Calculated properties

CdGeBi₂ [I4̄2d, No. 122] by DFT-r2SCAN -> unit cell volume 557.3 Å³, number of atoms in the cell 16, volume per atom 34.83 Å³
Rb₂Mo₃O₁₀ (dirubidium trimolybdate) [C2/c, No. 15] by DFT-r2SCAN -> unit cell volume 1059 Å³, number of atoms in the cell 60
hawleyite (cadmium monosulfide) by DFT (LDA) -> unit cell volume 192.7 Å³, number of atoms in the cell 8
RbNaScCl₅ [C2/c, No. 15] by r2SCAN+rVV10 -> unit cell volume (32 atoms) 909.4 Å³, volume per atom 28.42 Å³
Li3Cu12InTi4Te16 [I-43m] by DFT-r2SCAN -> unit cell volume (Z = 2) 1867 Å³
BiSbTe₂ [P3m1, No. 156] by PBE+D3(BJ) -> unit cell volume 388.7 Å³, number of atoms in the cell 12
Sr₂TiO₃F₂ [P4/nmm, No. 129] by DFT-r2SCAN -> unit cell volume (Z = 2) 224.0 Å³, volume per atom 14.00 Å³
Cd₃S₂Se [Cc, No. 9] by DFT-r2SCAN (remark: doubtful: two programs disagree under PBEsol) -> unit cell volume (24 atoms) 637.3 Å³